DFT results

tetragonal strontium stannate by DFT (r2SCAN) -> Δa/a0 in percent at a ΔV/V0 of 1% 0.36, axial strain εc (%) at a volume strain of 1% 0.27
yttrium fluoride (No. 165) by DFT (r2SCAN) -> Δa/a0 in percent at a ΔV/V0 of 1% 0.35, axial strain εc (%) at a volume strain of 1% 0.30
α-NaFeO2-type HfSrN2 (No. 166) by DFT (r2SCAN) -> Δa/a0 in percent at a ΔV/V0 of 1% 0.34, axial strain εc (%) at a volume strain of 1% 0.31
Al2Co3Mn (No. 123) by DFT (r2SCAN) -> Δa/a0 in percent at a ΔV/V0 of 1% 0.33, axial strain εc (%) at a volume strain of 1% 0.33
MgSiAsP (No. 9) by DFT (r2SCAN) -> Δa/a0 in percent at a ΔV/V0 of 1% 0.24, Δb/b (%) per 1% ΔV/V 0.24, axial strain εc (%) at a volume strain of 1% 0.40